PBEsol gives K2Zn2STe2 (space group C2/m) an aggregate shear-wave velocity V_S of 1.666 km/s and a Debye temperature derived from elastic moduli of 180.1 K.
r²SCAN+rVV10 predicts that chalcopyrite MgSnSb2 has a ΔE_hull of 23 meV/atom, a cohesion energy of 2.91 eV per atom, a crystal density of 4.68 g cm⁻³ and a SOC-corrected formation energy of -0.190 eV per atom.
PBEsol predicts that W substituting for U in YUO4 (space group I41/amd) (1 in 4) (remark: doubtful) has an energy of substitution of 5.95 eV.
r²SCAN+rVV10 predicts that Gd2TeSe2 (space group Immm) has a DOS effective mass m_d* of the conduction band of 0.70 m0, an effective density of states in the conduction band at 300 K of 1.5e+19 per cm³, an energy of the next same-spin conduction band above the lowest conduction band of 0.17 eV, a hole effective mass m_h* of 0.66 m0, a density of states effective mass of holes of 1.1 m0 and a N_v at 300 K of 3.1e+19 per cm³.